tetragonal LiPt<sub>4</sub>PdSb (No. 123) by PBEsol+DMFT -> electronic heat capacity coefficient γ 9.961 mJ/(mol K²)
tetragonal TiFe<sub>2</sub>Cd (No. 123) by PBEsol+DMFT -> electronic heat capacity coefficient γ 62.16 mJ/(mol K²)
cubic Ta<sub>2</sub>CrCu (No. 225) by PBEsol+DMFT -> electronic heat capacity coefficient γ 9.268 mJ/(mol K²)
tetragonal Rh<sub>2</sub>CoGe (No. 139) by PBEsol+DMFT -> electronic heat capacity coefficient γ 34.656 mJ/(mol K²)
V2Ir3Zn (P4/mmm), at 4.5 GPa by PBEsol+DMFT -> electronic heat capacity coefficient γ 15.864 mJ/(mol K²)
RhPd3 (Pmmn), on the lattice of RhNi3 by PBEsol+DMFT -> electronic heat capacity coefficient γ 20.304 mJ/(mol K²)
Ni3In (P63/mmc), (0001) surface, 8.3 Å film by PBEsol+DMFT -> electronic heat capacity coefficient γ 52.08 mJ/(mol K²)
TiSeTe (P63mc) by PBEsol+DMFT -> electronic heat capacity coefficient γ 4.200 mJ/(mol K²)
rhombohedral Co<sub>3</sub>NiGeSi<sub>3</sub> (No. 146) by PBEsol+DMFT -> electronic heat capacity coefficient γ 9.104 mJ/(mol K²)
cubic ordered Zr<sub>0.5</sub>Ti<sub>0.5</sub>Co (No. 225) by PBEsol+DMFT -> electronic heat capacity coefficient γ 10.048 mJ/(mol K²)
(101) tetragonal HfTi<sub>2</sub>Al<sub>4</sub> surface (No. 139), 4.1 Å slab by PBEsol+DMFT -> electronic heat capacity coefficient γ 56.826 mJ/(mol K²)
(100) tetragonal VNi<sub>2</sub>Ga surface (No. 139), 3.9 Å slab by PBEsol+DMFT -> electronic heat capacity coefficient γ 6.188 mJ/(mol K²)
VIrRhZn (Imm2) by PBEsol+DMFT -> electronic heat capacity coefficient γ 5.504 mJ/(mol K²)
monoclinic Zr<sub>3</sub>Nb<sub>2</sub>Se<sub>10</sub> (No. 12) by PBEsol+DMFT -> electronic heat capacity coefficient γ 12.82 mJ/(mol K²)
tetragonal LaNiAs<sub>2</sub> (No. 129) by PBEsol+DMFT -> electronic heat capacity coefficient γ 8.592 mJ/(mol K²)
orthorhombic MgLa<sub>2</sub>Co<sub>2</sub> (No. 65) by PBEsol+DMFT -> electronic heat capacity coefficient γ 20.255 mJ/(mol K²)
trigonal V<sub>2</sub>Mo<sub>2</sub>SeTe<sub>7</sub> (No. 156), fixed W<sub>2</sub>Mo<sub>2</sub>SeTe<sub>7</sub> cell by PBEsol+DMFT -> electronic heat capacity coefficient γ 40.94 mJ/(mol K²)
V2Mn (I4/mmm) by PBEsol+DMFT -> electronic heat capacity coefficient γ 4.056 mJ/(mol K²)
(010) orthorhombic Rh<sub>6</sub>NiAl<sub>5</sub> surface (No. 65), 12.6 Å slab by PBEsol+DMFT -> electronic heat capacity coefficient γ 35.75 mJ/(mol K²)
orthorhombic BiCuO<sub>4</sub> (No. 65), +0.5% isotropic strain within the (001) plane by PBEsol+DMFT -> electronic heat capacity coefficient γ 9.348 mJ/(mol K²)
hexagonal titanium diselenide (TiSe2) (No. 186), -3% isotropic strain within the (0001) plane by PBEsol+DMFT -> electronic heat capacity coefficient γ 2.877 mJ/(mol K²)
orthorhombic HfMoZrCN<sub>2</sub> (No. 63), P = 8 GPa by PBEsol+DMFT -> electronic heat capacity coefficient γ 10.674 mJ/(mol K²)
Hf5Fe4Cu (P4/mmm) by PBEsol+DMFT -> electronic heat capacity coefficient γ 12.55 mJ/(mol K²)
RhNi4 (I4/m) by PBEsol+DMFT -> electronic heat capacity coefficient γ 52.30 mJ/(mol K²)